Calculated properties

| compound | symmetry | case | functional | remark | result | measured |
|---|---|---|---|---|---|---|
| NiIr$_{4}$ | No. 87 | - | r2SCAN meta-GGA | - | heat of formation 0.0 eV/atom | - |
| NaGaO$_{2}$ | No. 33 | interstitial H, growth conditions most conducive to defect formation | r²SCAN with HSE06 band edges | - | energy of defect formation with the Fermi level at the gap centre 0.56 eV | - |
| 27H-SiC | - | uniaxial strain ε = +0.5% along [11$\bar{2}$0] | HSE06 hybrid DFT | - | calculated energy gap 2.8 eV | unstrained SiC (4H, P63mc): band gap = 3.23 eV (300 K) |
| MnNi2 | Cmcm | - | r2SCAN meta-GGA | - | hyperbolic bandwidth 0.00 eV; interband ε$_{2}$ averaged over 800–2500 nm 26 | - |
| spinel Si$_{3}$N$_{4}$ | - | under uniaxial strain of +1.6% in the [110] direction, other dimensions fixed | HSE06 hybrid DFT | - | m$_{e}$* 0.37 m0 | Si3N4 (amorphous): electron mass = 0.5 m_e (film, approximate value) |
| Y$_{2}$RhPd | No. 123 | - | r2SCAN meta-GGA | - | DOS at the Fermi level 0.59 per eV per atom | - |
| NbP$_{2}$S$_{8}$ | No. 118 | - | r2SCAN meta-GGA | - | mean net atomic charge of Nb from Bader analysis 1.74 e; mean net atomic charge of P from Bader analysis 1.61 e; mean net atomic charge of S from Bader analysis -0.62 e | - |
| Sr3Ag2Br8 | C2/m | - | r²SCAN+rVV10 shifted to the HSE06 gap | - | static refractive index n(0) 1.81; high-frequency dielectric constant 3.28; 589 nm refractive index 1.85; birefringence in the long-wavelength limit 0.038; birefringence at 589 nm 0.041; V-number 29 | - |
| BaCa$_{4}$Si$_{3}$ | No. 123 | - | r2SCAN meta-GGA | - | shear elastic modulus 26.8 GPa; Young modulus 65.5 GPa; Poisson's ratio (μ) 0.22; calculated density 2.63 g/cm3; B 39.2 GPa; universal anisotropy factor A$_{U}$ 0.03 | - |
| glassy Ti–Nb–Zr–O (18.3 at.% Ti, 10.4 at.% Nb, 2.8 at.% Zr and 68.4 at.% O) | - | - | r²SCAN+rVV10 | a learned potential made the glass | mass density (ρ) 4.389 g/cm3; Young modulus 108 GPa; ⟨CN_cation⟩ 5.76; bond length averaged over all bonds 1.974 Å; per-atom formation energy -3.17 eV/atom | - |
| Cs$_{3}$BaSr$_{2}$Cl$_{9}$ | No. 164 | - | r²SCAN+rVV10 | - | mean Bader basin volume V$_{Bader}$ of Cs 43.3 Å³; mean Bader basin volume V$_{Bader}$ of Ba 26.7 Å³; mean Bader basin volume V$_{Bader}$ of Sr 17.8 Å³; mean Bader basin volume V$_{Bader}$ of Cl 38.7 Å³ | - |
| CaAg$_{2}$In | No. 225 | - | r2SCAN meta-GGA | - | shear elastic modulus 19.5 GPa; Young modulus 52.8 GPa; Poisson's ratio (μ) 0.36; calculated density 7.17 g/cm3; B 61.7 GPa; universal anisotropy factor A$_{U}$ 0.97 | - |
| MgLa2HfO6 | R3 | - | HSE06+BSE | doubtful | binding energy of the first direct exciton 0.687 eV; energy of the lowest optically active exciton 5.752 eV; BSE refractive index at 589 nm 2.128 | - |
| LaIr4Sn6 | I-42m | - | r2SCAN meta-GGA | - | imaginary part of the interband dielectric function at 3 eV 20; imaginary part of the interband dielectric function at 5 eV 12 | - |
| Sr6CdSn(BO3)6 | R-3 | at 600 K | r2SCAN meta-GGA | - | median phonon mean free path for heat conduction 11 nm; v$_{median}$ of heat-carrying phonons 2.9 km/s; median lifetime of the phonons responsible for heat conduction 2.7 ps | - |
| V$_{3}$Mn$_{2}$Ru | No. 123 | (001) face, terminated by a half layer of Ru over V | r2SCAN meta-GGA | - | E$_{surf}$ 3.0 J m⁻² | - |
| Ca$_{3}$Ag$_{8}$Al | No. 160 | - | r2SCAN meta-GGA | - | mean atomic volume 21 Å^3/atom | - |
| SrCa2WN4 | Pbca | - | r²SCAN shifted to the HSE06 gap | - | refractive index along the a axis at 589 nm 2.34; real part of the refractive index for E ∥ b at 589 nm 2.37; RI at 589 nm (along c) 2.37 | - |
| Sc$_{2}$AsTe | No. 166 | - | r2SCAN meta-GGA | - | CIE 1976 lightness 63; CIELAB red-green coordinate a* 0.00; yellowness (b*) -1; metric chroma C*$_{ab}$ 1 | - |
| KYPaS$_{4}$ | No. 74 | - | HSE06 hybrid DFT | - | calculated energy gap 1.9 eV | - |
| Ta5W3 | P4/mmm | neutral W-on-Ta antisite (site 2 of 3), 32-atom cell | HSE06 hybrid DFT | - | near-Fermi-level density of states (DOS, window half-width ≈ 0.4 eV) 0.730 states/eV per atom | - |
| BaSi$_{6}$ON$_{8}$ | No. 44 | interstitial H, growth conditions most conducive to defect formation | r²SCAN with HSE06 band edges | - | energy of defect formation with the Fermi level at the gap centre 1.71 eV | - |
| MgHgCd$_{2}$S$_{4}$ | No. 121 | S vacancy, growth conditions most conducive to defect formation | r²SCAN+rVV10 with HSE06 band edges | - | energy of defect formation with the Fermi level at the gap centre 1.93 eV | - |
| KAlS2 | C2/c | - | r2SCAN meta-GGA | - | low-frequency dielectric constant 8 | - |